DFT results

According to the RPA on the bulk modulus (on r2SCAN's orbitals), Hf$_2$TlC MAX phase has a bulk modulus by the RPA of 142 GPa.